Calculated properties

FeAs4 (110) surface (C2/m), d_slab = 10.5 Å by r2SCAN+rVV10 -> surface ionization energy 4.97 eV